Calculated properties

Sr<sub>2</sub>Zn<sub>2</sub>P<sub>3</sub> (space group C2/m, no. 12) / r²SCAN / second-order elastic constant C<sub>46</sub> -3.5 GPa
MgCl2·2H2O (space group C2/m) / r²SCAN+rVV10 / second-order elastic constant C<sub>11</sub> 33.3 GPa / second-order elastic constant C<sub>12</sub> 23.6 GPa / second-order elastic constant C<sub>13</sub> 19.0 GPa / second-order elastic constant C<sub>22</sub> 55.2 GPa / second-order elastic constant C<sub>23</sub> 24.9 GPa / second-order elastic constant C<sub>33</sub> 61.1 GPa
Ba<sub>5</sub>AlIr<sub>2</sub>O<sub>11</sub> (space group Pnma, no. 62) / r²SCAN / second-order elastic constant C<sub>44</sub> 27.9 GPa / second-order elastic constant C<sub>55</sub> 41.8 GPa / second-order elastic constant C<sub>66</sub> 51.8 GPa
defect chalcopyrite ZnIn<sub>2</sub>Te<sub>4</sub> / r²SCAN+rVV10 and r²SCAN / second-order elastic constant C<sub>11</sub> 46.2 GPa / second-order elastic constant C<sub>12</sub> 25.7 GPa / second-order elastic constant C<sub>13</sub> 24.0 GPa / second-order elastic constant C<sub>33</sub> 45.5 GPa / second-order elastic constant C<sub>44</sub> 23.6 GPa / second-order elastic constant C<sub>66</sub> 26.2 GPa
Sc3Co2Ga9 (space group Immm) / r²SCAN / second-order elastic constant C<sub>11</sub> 204 GPa / second-order elastic constant C<sub>12</sub> 86.9 GPa / second-order elastic constant C<sub>13</sub> 54.1 GPa / second-order elastic constant C<sub>22</sub> 172 GPa / second-order elastic constant C<sub>23</sub> 50.4 GPa / second-order elastic constant C<sub>33</sub> 194 GPa
Mg2CdS3 (space group Fdd2) / r²SCAN / second-order elastic constant C<sub>11</sub> 92.9 GPa / second-order elastic constant C<sub>12</sub> 33.7 GPa / second-order elastic constant C<sub>13</sub> 52.6 GPa / second-order elastic constant C<sub>22</sub> 93.1 GPa / second-order elastic constant C<sub>23</sub> 52.6 GPa / second-order elastic constant C<sub>33</sub> 74.4 GPa
LaMg<sub>7</sub>Ag<sub>5</sub> (space group Imm2, no. 44) / r²SCAN / second-order elastic constant C<sub>11</sub> 115 GPa / second-order elastic constant C<sub>12</sub> 38.5 GPa / second-order elastic constant C<sub>13</sub> 34.4 GPa / second-order elastic constant C<sub>22</sub> 110 GPa / second-order elastic constant C<sub>23</sub> 31.0 GPa / second-order elastic constant C<sub>33</sub> 106 GPa
Sr<sub>2</sub>PdAuN (space group P4/mmm, no. 123) / r²SCAN / second-order elastic constant C<sub>11</sub> 111 GPa / second-order elastic constant C<sub>12</sub> 26.4 GPa / second-order elastic constant C<sub>13</sub> 44.8 GPa / second-order elastic constant C<sub>33</sub> 172 GPa / second-order elastic constant C<sub>44</sub> 24.0 GPa / second-order elastic constant C<sub>66</sub> 26.4 GPa
La<sub>3</sub>YS<sub>6</sub> (space group R-3, no. 148) / r²SCAN+rVV10 / second-order elastic constant C<sub>11</sub> 96.0 GPa / second-order elastic constant C<sub>12</sub> 45.7 GPa / second-order elastic constant C<sub>13</sub> 54.7 GPa / second-order elastic constant C<sub>33</sub> 73.1 GPa / second-order elastic constant C<sub>44</sub> 18.3 GPa / second-order elastic constant C<sub>14</sub> -1.7 GPa
Pt / r²SCAN / second-order elastic constant C<sub>11</sub> 331 GPa / second-order elastic constant C<sub>12</sub> 243 GPa / second-order elastic constant C<sub>44</sub> 55.0 GPa; vs observed: C11 347 GPa (cubic, single crystal, 298 K), C12 250 GPa (single crystal), C44 76.5 GPa (single crystal, 300 K)
Zr<sub>3</sub>Ti<sub>3</sub>Sn<sub>2</sub>Si (space group P-62m, no. 189) / r²SCAN / second-order elastic constant C<sub>11</sub> 215 GPa / second-order elastic constant C<sub>12</sub> 71.3 GPa / second-order elastic constant C<sub>13</sub> 92.8 GPa / second-order elastic constant C<sub>33</sub> 148 GPa / second-order elastic constant C<sub>44</sub> 91.2 GPa
MgScAlO<sub>4</sub> (space group R3m, no. 160) / r²SCAN / second-order elastic constant C<sub>11</sub> 291 GPa / second-order elastic constant C<sub>12</sub> 135 GPa / second-order elastic constant C<sub>13</sub> 122 GPa / second-order elastic constant C<sub>33</sub> 283 GPa / second-order elastic constant C<sub>44</sub> 83.2 GPa / second-order elastic constant C<sub>14</sub> -8.8 GPa
Ba<sub>3</sub>Al<sub>10</sub>TiO<sub>20</sub> (space group C2/m, no. 12) / r²SCAN / second-order elastic constant C<sub>11</sub> 203 GPa / second-order elastic constant C<sub>12</sub> 84.4 GPa / second-order elastic constant C<sub>13</sub> 83.9 GPa / second-order elastic constant C<sub>22</sub> 227 GPa / second-order elastic constant C<sub>23</sub> 103 GPa / second-order elastic constant C<sub>33</sub> 238 GPa
Ca<sub>2</sub>MgCu<sub>2</sub> (space group C2/c, no. 15) / r²SCAN / second-order elastic constant C<sub>46</sub> -0.8 GPa
WMo<sub>2</sub>NiB<sub>3</sub> (space group Cmcm, no. 63) / r²SCAN / second-order elastic constant C<sub>11</sub> 553 GPa / second-order elastic constant C<sub>12</sub> 244 GPa / second-order elastic constant C<sub>13</sub> 208 GPa / second-order elastic constant C<sub>22</sub> 565 GPa / second-order elastic constant C<sub>23</sub> 175 GPa / second-order elastic constant C<sub>33</sub> 590 GPa
YNi<sub>2</sub>As<sub>2</sub> (space group I4/mmm, no. 139) / r²SCAN / second-order elastic constant C<sub>11</sub> 214 GPa / second-order elastic constant C<sub>12</sub> 67.8 GPa / second-order elastic constant C<sub>13</sub> 97.9 GPa / second-order elastic constant C<sub>33</sub> 179 GPa / second-order elastic constant C<sub>44</sub> 64.3 GPa / second-order elastic constant C<sub>66</sub> 35.5 GPa
YRu<sub>2</sub>Al<sub>10</sub> (space group Cmcm, no. 63) / r²SCAN / second-order elastic constant C<sub>11</sub> 234 GPa / second-order elastic constant C<sub>12</sub> 60.8 GPa / second-order elastic constant C<sub>13</sub> 68.8 GPa / second-order elastic constant C<sub>22</sub> 269 GPa / second-order elastic constant C<sub>23</sub> 61.4 GPa / second-order elastic constant C<sub>33</sub> 230 GPa
Ca2RhGe2 (space group C2/m) / r²SCAN / second-order elastic constant C<sub>11</sub> 93.9 GPa / second-order elastic constant C<sub>12</sub> 48.4 GPa / second-order elastic constant C<sub>13</sub> 36.4 GPa / second-order elastic constant C<sub>22</sub> 137 GPa / second-order elastic constant C<sub>23</sub> 38.0 GPa / second-order elastic constant C<sub>33</sub> 142 GPa
Sc<sub>3</sub>Cu<sub>2</sub>Si<sub>4</sub> (space group C2/m, no. 12) / r²SCAN / second-order elastic constant C<sub>44</sub> 77.0 GPa / second-order elastic constant C<sub>55</sub> 55.0 GPa / second-order elastic constant C<sub>66</sub> 96.6 GPa / second-order elastic constant C<sub>15</sub> -26.0 GPa / second-order elastic constant C<sub>25</sub> 8.6 GPa / second-order elastic constant C<sub>35</sub> -17.0 GPa
Yb<sub>3</sub>Zn<sub>11</sub> (space group Immm, no. 71) / r²SCAN / second-order elastic constant C<sub>11</sub> 143 GPa / second-order elastic constant C<sub>12</sub> 61.4 GPa / second-order elastic constant C<sub>13</sub> 26.0 GPa / second-order elastic constant C<sub>22</sub> 100 GPa / second-order elastic constant C<sub>23</sub> 52.6 GPa / second-order elastic constant C<sub>33</sub> 132 GPa
fresnoite-type K<sub>2</sub>V<sub>3</sub>O<sub>8</sub> / r²SCAN+U and HSE06 / second-order elastic constant C<sub>11</sub> 122 GPa / second-order elastic constant C<sub>12</sub> 60.6 GPa / second-order elastic constant C<sub>13</sub> 21.5 GPa / second-order elastic constant C<sub>33</sub> 30.8 GPa / second-order elastic constant C<sub>44</sub> 9.2 GPa / second-order elastic constant C<sub>66</sub> 41.9 GPa
BaGeV<sub>2</sub>O<sub>8</sub> (space group P-3, no. 147) / r²SCAN / second-order elastic constant C<sub>15</sub> 2.7 GPa
CaLaAu4 (space group I-4m2) / r²SCAN (remark: elastically unstable) / second-order elastic constant C<sub>11</sub> 85.7 GPa / second-order elastic constant C<sub>12</sub> 62.9 GPa / second-order elastic constant C<sub>13</sub> 67.7 GPa / second-order elastic constant C<sub>33</sub> 136 GPa / second-order elastic constant C<sub>44</sub> -17.3 GPa / second-order elastic constant C<sub>66</sub> 29.8 GPa
Bi<sub>6</sub>Ti<sub>3</sub>WO<sub>18</sub> (space group P1, no. 1) / r²SCAN / second-order elastic constant C<sub>11</sub> 183 GPa / second-order elastic constant C<sub>12</sub> 10.8 GPa / second-order elastic constant C<sub>13</sub> 57.3 GPa / second-order elastic constant C<sub>22</sub> 152 GPa / second-order elastic constant C<sub>23</sub> 41.3 GPa / second-order elastic constant C<sub>33</sub> 104 GPa
Na2CrO4 (space group Cmcm) / r²SCAN / second-order elastic constant C<sub>11</sub> 77.5 GPa / second-order elastic constant C<sub>12</sub> 12.5 GPa / second-order elastic constant C<sub>13</sub> 28.4 GPa / second-order elastic constant C<sub>22</sub> 82.7 GPa / second-order elastic constant C<sub>23</sub> 34.6 GPa / second-order elastic constant C<sub>33</sub> 103 GPa
trirutile LiFe<sub>2</sub>F<sub>6</sub> (space group P4<sub>2</sub>nm, no. 102) / r²SCAN+U / second-order elastic constant C<sub>11</sub> 111 GPa / second-order elastic constant C<sub>12</sub> 74.9 GPa / second-order elastic constant C<sub>13</sub> 53.6 GPa / second-order elastic constant C<sub>33</sub> 130 GPa / second-order elastic constant C<sub>44</sub> 32.0 GPa / second-order elastic constant C<sub>66</sub> 70.7 GPa
Rh2Sn (space group Pnma) / r²SCAN / second-order elastic constant C<sub>11</sub> 287 GPa / second-order elastic constant C<sub>12</sub> 151 GPa / second-order elastic constant C<sub>13</sub> 129 GPa / second-order elastic constant C<sub>22</sub> 270 GPa / second-order elastic constant C<sub>23</sub> 175 GPa / second-order elastic constant C<sub>33</sub> 318 GPa
Ag3MgF6 (space group P21/c) / r²SCAN / second-order elastic constant C<sub>44</sub> 20.7 GPa / second-order elastic constant C<sub>55</sub> 13.6 GPa / second-order elastic constant C<sub>66</sub> 26.4 GPa / second-order elastic constant C<sub>15</sub> 11.0 GPa / second-order elastic constant C<sub>25</sub> 7.3 GPa / second-order elastic constant C<sub>35</sub> -2.2 GPa
Au<sub>2</sub>SiTe<sub>3</sub> (space group Imm2, no. 44) / r²SCAN+rVV10 / second-order elastic constant C<sub>44</sub> 26.7 GPa / second-order elastic constant C<sub>55</sub> 24.3 GPa / second-order elastic constant C<sub>66</sub> 12.1 GPa
CaAg<sub>4</sub>In<sub>2</sub> (space group R-3m, no. 166) / r²SCAN (remark: elastically unstable) / second-order elastic constant C<sub>11</sub> 107 GPa / second-order elastic constant C<sub>12</sub> 48.8 GPa / second-order elastic constant C<sub>13</sub> 30.0 GPa / second-order elastic constant C<sub>33</sub> 55.0 GPa / second-order elastic constant C<sub>44</sub> -1.6 GPa / second-order elastic constant C<sub>14</sub> 12.5 GPa
Cs<sub>2</sub>Cu<sub>3</sub>SnF<sub>12</sub> (space group R-3m, no. 166) / r²SCAN / second-order elastic constant C<sub>11</sub> 78.5 GPa / second-order elastic constant C<sub>12</sub> 30.0 GPa / second-order elastic constant C<sub>13</sub> 22.1 GPa / second-order elastic constant C<sub>33</sub> 56.0 GPa / second-order elastic constant C<sub>44</sub> 14.8 GPa / second-order elastic constant C<sub>14</sub> -1.4 GPa
CaCu<sub>2</sub>Zn<sub>10</sub> (space group Fmmm, no. 69) / r²SCAN / second-order elastic constant C<sub>44</sub> 66.5 GPa / second-order elastic constant C<sub>55</sub> 21.8 GPa / second-order elastic constant C<sub>66</sub> 33.4 GPa